Computed values

r²SCAN predicts that Ag4BiSn3Sr2 (P-4m2) has a states at the Fermi level of 0.40 per eV per atom.

r²SCAN gives Ba6In2O (P21/c) a states at the Fermi level of 0.79 per eV per atom.

r²SCAN gives Cu2Pt8Sn (C2/m) a states at the Fermi level of 0.75 per eV per atom.

r²SCAN predicts that CrB-type niobium monoboride has a states at the Fermi level of 0.23 per eV per atom.

r²SCAN gives IrMn8Mo3 (P3m1) a states at the Fermi level of 0.81 per eV per atom.

r²SCAN predicts that CuSe8Ta4 (P63/mmc) has a states at the Fermi level of 0.37 per eV per atom.

r²SCAN predicts that GeNi4Pt2 (P1) has a states at the Fermi level of 0.94 per eV per atom.

r2SCAN+rVV10 gives AgTeBr4 (Cccm) a states at the Fermi level of 0.15 per eV per atom.

r²SCAN predicts that Au2Ga2HfZr (P-6m2) has a states at the Fermi level of 0.30 per eV per atom.

r²SCAN gives Fe10Mo2Y (Immm) a states at the Fermi level of 0.58 per eV per atom.

r²SCAN predicts that PPdSi (C2/m) has a states at the Fermi level of 0.084 per eV per atom.

r²SCAN gives NiPdAg (P4/nmm) a states at the Fermi level of 0.54 per eV per atom.